We ran HSE06 on Rb3Li2ScF9 in P-3m1 and found that its max abs(m) in F atomic spheres is 0.34 Bohr magnetons.
When AgCl₅MnRb in C2/c is calculated with HSE06, the max abs(m) in Mn atomic spheres is 4.31 Bohr magnetons, the max abs(m) in Ag atomic spheres is 0.35 Bohr magnetons and the max abs(m) in Cl atomic spheres is 0.10 Bohr magnetons.
When CeCsMo₂O₈ in P3̄m1 is calculated with HSE06, the max abs(m) in Ce atomic spheres is 0.94 Bohr magnetons.
When LiTlCuF6 in P-31c is calculated with HSE06, the max abs(m) in Cu atomic spheres is 0.83 Bohr magnetons.